r²SCAN gives intermetallic Y$_{5}$Fe$_{2}$Cu (space group #140) a cell volume per atom of 24.5 Å³ per atom.
r2SCAN+rVV10 gives C$_{12}$H$_{26}$N$_{2}$O$_{10}$ (space group #2) a G-modulus of 9.5 GPa, an E of 24.7 GPa, a Poisson ratio of 0.31, a density ρ of 1.52 g cm⁻³, a bulk modulus under hydrostatic loading of 15.5 GPa and a universal anisotropy factor A$_{U}$ of 3.7.